| formula | symmetry | system | measured | theory | remark | result |
|---|---|---|---|---|---|---|
| molybdenite (MoS2) | P63/mmc, #194 | fluorine-oxygen pair (F_S–O_S) | - | hybrid DFT (HSE06) | shallow levels aren't counted | highest stable charge 1 e; lowest stable charge -1 e |
| PbGe8Si3 | P3m1, #156 | - | - | GFN1-xTB (tight binding) | - | lowest optical phonon at the zone centre (negative if imaginary) 20.11 cm⁻¹ |
| SrPt3 | R-3m | neutral Sr vacancy (16-fold site), 36-atom cell, Pt-rich | - | DFT-PBEsol | - | formation energy 0.72 eV |
| Y3Pd2AgIn3 | P-62m | - | - | DFT (r2SCAN) | - | field gradient Vzz (Ag) 5.26 ×10²¹ V/m²; field gradient's asymmetry (Ag) 0.00; field gradient Vzz (In) -10.8 ×10²¹ V/m²; field gradient's asymmetry (In) 0.35; quadrupole coupling size (In) 202 MHz; highest NQR line (In) 33.4 MHz |
| Zr8FeGa2 | C2/m, #12 | - | - | DFT (r2SCAN) | - | site moments (Fe) 0.45 μB |
| Zr2ZnGe2 | C2/m | - | - | DFT (r2SCAN) | - | resistivity times mean free path along worst axis 68.7 ×10⁻¹⁶ Ω m² |
| MgTiO3 | Pnma, #62 | on the lattice of MgSiO3 | unstrained MgTiO3 (geikielite (hexagonal), R-3): refractive index 2.19 (mean index) | DFT (r2SCAN) | - | lowest optical phonon at the zone centre (negative if imaginary) -113.5 cm⁻¹; mean electronic relative permittivity 5.432; long-wavelength refractive index (mean over directions) 2.331 |
| KAlTe2 | C2/c, #15 | - | - | r2SCAN+rVV10 | - | volume 35.2 Å³/atom |
| Ni9Sn2S2 | I-4m2, #119 | - | - | DFT (r2SCAN) | - | bulk modulus 164 GPa |
| CaAgF6 | P-1, #2 | - | - | DFT (r2SCAN) | - | energy above hull 37 meV/atom; cohesive energy 3.45 eV/atom; density 3.93 g/cm³ |
| Y8RuAg2 | C2/m, #12 | - | - | DFT (r2SCAN) | - | mean Bader basin volume (Y) 21.4 Å³; mean Bader basin volume (Ru) 45.4 Å³; mean Bader basin volume (Ag) 40.9 Å³ |
| La2Ni3RhSb4 | P-4m2, #115 | - | - | DFT (r2SCAN) | - | interband ε2 (0.5 eV) 50; interband ε2 (0.75 eV) 38; interband ε2 (1 eV) 29; interband ε2 (1.25 eV) 20; interband ε2 (1.5 eV) 21; interband ε2 (2 eV) 15 |